{"compound": "K₃AlP₂", "space_group": "No. 2", "system": "H at an interstitial site (Hᵢ), in the growth that favours it most", "method": "r2SCAN+rVV10 with HSE06 band edges", "remark": "further charges may be stable", "formation energy with Fermi level at valence band top (charge +1) [eV]": 0.00, "formation energy with Fermi level at valence band top (charge -1) [eV]": 1.07}
{"compound": "ordered Ba₁.₅Sr₀.₅ZnWO₆", "space_group": "No. 160", "system": "Ho at the Sr position (Ho_Sr), in the growth that favours it most", "method": "r2SCAN with HSE06 band edges", "remark": "further charges may be stable", "formation energy with Fermi level at valence band top (charge +1) [eV]": -1.49, "formation energy with Fermi level at valence band top (charge 0) [eV]": 2.20}
{"compound": "RbGaCr₂O₈", "space_group": "No. 12", "system": "interstitial O (Oᵢ), in equilibrium with the phases into which the crystal would decompose", "method": "r2SCAN with HSE06 band edges", "remark": "further charges may be stable", "formation energy with Fermi level at valence band top (charge +3) [eV]": 1.38, "formation energy with Fermi level at valence band top (charge +2) [eV]": 0.88, "formation energy with Fermi level at valence band top (charge +1) [eV]": 0.75, "formation energy with Fermi level at valence band top (charge 0) [eV]": 2.46, "formation energy with Fermi level at valence band top (charge -1) [eV]": 5.83}
{"compound": "YIn₃S₆", "space_group": "No. 11", "system": "S on the In site (S_In), site 2e at 0.6 0.25 0.17, in the growth that favours it most", "method": "r2SCAN with HSE06 band edges", "formation energy with Fermi level at valence band top (charge +3) [eV]": -0.48, "formation energy with Fermi level at valence band top (charge +2) [eV]": 0.36, "formation energy with Fermi level at valence band top (charge +1) [eV]": 0.57, "formation energy with Fermi level at valence band top (charge 0) [eV]": 1.55, "formation energy with Fermi level at valence band top (charge -1) [eV]": 2.17}
{"compound": "WSb2O6", "space_group": "P-1", "system": "Cl on O's site, site 2i at 0.31 0.12 0.44, in the growth that favours it most", "method": "r2SCAN with HSE06 band edges", "remark": "further charges may be stable", "formation energy with Fermi level at valence band top (charge +1) [eV]": -0.78, "formation energy with Fermi level at valence band top (charge 0) [eV]": 1.65}
{"compound": "Bi₂Si₃O₉", "space_group": "No. 176", "system": "interstitial Si (Siᵢ), in the growth that favours it most", "method": "r2SCAN with HSE06 band edges", "formation energy with Fermi level at valence band top (charge -3) [eV]": 22.19}
{"compound": "CdInAsS", "space_group": "No. 160", "system": "vacant As site (Va_As), in the growth that favours it most", "method": "r2SCAN+rVV10 with HSE06 band edges", "remark": "further charges may be stable", "formation energy with Fermi level at valence band top (charge +3) [eV]": 1.51, "formation energy with Fermi level at valence band top (charge +2) [eV]": 1.71, "formation energy with Fermi level at valence band top (charge +1) [eV]": 1.31, "formation energy with Fermi level at valence band top (charge 0) [eV]": 1.94, "formation energy with Fermi level at valence band top (charge -1) [eV]": 2.68}
{"compound": "C8H4F3N", "space_group": "P21/c", "system": "N vacancy, in equilibrium with the phases into which the crystal would decompose", "method": "r2SCAN+rVV10 with HSE06 band edges", "formation energy with Fermi level at valence band top (charge +1) [eV]": 2.07, "formation energy with Fermi level at valence band top (charge 0) [eV]": 3.04, "formation energy with Fermi level at valence band top (charge -1) [eV]": 7.46}
{"compound": "Pd(NO₃)₂", "space_group": "No. 14", "system": "Cl at the O position (Cl_O), site 4e at 0.03 0.19 0.21, in equilibrium with the phases into which the crystal would decompose", "method": "r2SCAN+rVV10 with HSE06 band edges", "formation energy with Fermi level at valence band top (charge +1) [eV]": 1.87, "formation energy with Fermi level at valence band top (charge 0) [eV]": 2.74, "formation energy with Fermi level at valence band top (charge -1) [eV]": 4.99}
{"compound": "CoP₃ skutterudite", "system": "H at an interstitial site (Hᵢ), in the growth that favours it most", "method": "r2SCAN with HSE06 band edges", "remark": "further charges may be stable", "formation energy with Fermi level at valence band top (charge +1) [eV]": 2.15, "formation energy with Fermi level at valence band top (charge -1) [eV]": 2.24}
{"compound": "SrCuScS₃", "space_group": "No. 63", "system": "Cu on the Sr site (Cu_Sr), in the growth that favours it most", "method": "r2SCAN with HSE06 band edges", "formation energy with Fermi level at valence band top (charge 0) [eV]": 1.11, "formation energy with Fermi level at valence band top (charge -1) [eV]": 1.14}
{"compound": "BiCuPdSe₃", "space_group": "No. 19", "system": "Mg at the Cu position (Mg_Cu), in the growth that favours it most", "method": "r2SCAN with HSE06 band edges", "remark": "further charges may be stable", "formation energy with Fermi level at valence band top (charge +1) [eV]": -0.05, "formation energy with Fermi level at valence band top (charge 0) [eV]": 0.95}
{"compound": "CaY₂ZrO₆", "space_group": "No. 146", "system": "N at the O position (N_O), site 9b at 0.01 0.37 0.78, in the growth that favours it most", "method": "r2SCAN with HSE06 band edges", "formation energy with Fermi level at valence band top (charge +3) [eV]": -2.67, "formation energy with Fermi level at valence band top (charge +2) [eV]": -1.35, "formation energy with Fermi level at valence band top (charge 0) [eV]": 2.22, "formation energy with Fermi level at valence band top (charge -1) [eV]": 4.56}
{"compound": "CuGePS", "space_group": "No. 160", "system": "F at the S position (F_S), in the growth that favours it most", "method": "r2SCAN with HSE06 band edges", "formation energy with Fermi level at valence band top (charge +1) [eV]": 0.69, "formation energy with Fermi level at valence band top (charge -1) [eV]": 1.60}
{"compound": "barytocalcite Ba₀.₅Ca₀.₅CO₃", "system": "Ca on the Ba site (Ca_Ba), in the growth that favours it most", "method": "r2SCAN with HSE06 band edges", "formation energy with Fermi level at valence band top (charge +1) [eV]": -0.58, "formation energy with Fermi level at valence band top (charge 0) [eV]": 0.51, "formation energy with Fermi level at valence band top (charge -1) [eV]": 6.18, "formation energy with Fermi level at valence band top (charge -2) [eV]": 11.59, "formation energy with Fermi level at valence band top (charge -3) [eV]": 17.97}
{"compound": "SiO₂", "space_group": "No. 9", "system": "Li at an interstitial site (Liᵢ), in the growth that favours it most", "method": "r2SCAN with HSE06 band edges", "formation energy with Fermi level at valence band top (charge 0) [eV]": 3.26}